r²SCAN run on Ni5IrZn6 (Cmmm, orthorhombic) finished: dNN(Ni–Zn) = 2.43 Å, dNN(Ir–Zn) = 2.54 Å
r²SCAN run on scheelite strontium tungstate, small hole polaron finished: E_trap = 0.54 eV, level position above the VBM = 1.78 eV, structural distortion energy ΔE_dist = 1.24 eV
r2SCAN+rVV10 shifted to the HSE06 gap run on C12H10Cd2N16 (P-1, triclinic) finished: calculated E_onset − Eg = 0.02 eV, direct absorption edge (α = 10 μm⁻¹) = 3.03 eV, direct absorption coefficient at 589 nm = 0.00 per μm, limiting efficiency of a 0.5-micrometre-thick solar cell based on the direct absorption spectrum = 10.4 %
BEEF-vdW run on Mg4CuPdGe2 (P-6m2, hexagonal), +1% axial strain in the [1-100] direction finished: electronic DOS in a window of about ±0.2 eV centered on the Fermi energy = 0.372 states/eV per atom, E(ε) − E(0) = 0.233 meV/atom, axial stress under uniaxial loading (tensile positive) = 0.481 GPa